DFT results

MgZrPtAg in F-43m; HISS+SOC; cell volume (16 atoms) 286.3 Å³
SrCa2Ir in Pnma; r2SCAN meta-GGA; cell volume 486.2 Å³; number of formula units Z 4
stetindite (CeSiO4); r2SCAN meta-GGA; cell volume (24 atoms) 305.0 Å³
InSiTe3 in P-31m; r2SCAN+D3(BJ); cell volume 312.7 Å³; number of formula units Z 2
Ta2RhAl3 in P63/mmc; SevenNet-l3i5 (machine-learned potential); cell volume 186.8 Å³; number of formula units Z 2; volume per atom 15.57 Å³
Sr2HfSnO6 in C2/m; MACE-MPA-0 (machine-learned potential); cell volume 275.4 Å³; number of atoms in the cell 20; volume per atom 13.77 Å³
Ba(O2)3 in Pbca; r2SCAN meta-GGA; cell volume (Z = 8) 871.9 Å³
NbRh3 in Pm-3m; HISS; cell volume (4 atoms) 56.35 Å³
K5AuAs2 in P6_3/mmc; revPBE; cell volume (16 atoms) 596.9 Å³
AlB2P2As in Imm2; N12; cell volume 174.5 Å³; number of atoms in the cell 12
CsLiCdO2 in C2/m; DFT (PBEsol); cell volume 340.7 Å³; number of atoms in the cell 20
PbMnBr4 in P2/m; rVV10; cell volume 186.2 Å³; number of formula units Z 1
Zr3TiPb2O4 in Amm2; MACE-MPA-0 (machine-learned potential); cell volume 316.9 Å³; number of formula units Z 2
Ca2UOs2 in P4/mbm; r2SCAN meta-GGA; cell volume (10 atoms) 226.9 Å³; volume per atom 22.69 Å³
rock-salt CdTe in Fm-3m; DFT (PBE); cell volume 230.8 Å³; number of formula units Z 4
Rb2NaIrCl6 in P-3m1; DFT (PBEsol); cell volume (10 atoms) 282.7 Å³
HBO2 in R-3m; r2SCAN meta-GGA; cell volume (hexagonal axes, 12 atoms) 66.24 Å³; volume per atom 5.520 Å³
Pt3Te5Se in R3; BEEF-vdW; cell volume (hexagonal axes, 27 atoms) 707.4 Å³
Y4Ag2InGa in R-3m; DFT (PBEsol); cell volume (hexagonal axes, 24 atoms) 565.1 Å³
NiAlBO4 in Pnma; r2SCAN+U; cell volume 240.5 Å³; number of formula units Z 4; volume per atom 8.590 Å³
MnSnTi2O6 in R3; PET-OMat-S (machine-learned potential); cell volume (hexagonal axes) 358.1 Å³; number of formula units Z 3
Ta3MoCo2 in Fmm2; EAM (force field); cell volume 365.5 Å³; number of atoms in the cell 24
Pd3Ag2Sn in P2/m; r2SCAN meta-GGA; cell volume 198.3 Å³; number of atoms in the cell 12
weberite Na2NiCrF7; DFT (PBEsol); cell volume 537.8 Å³; number of atoms in the cell 44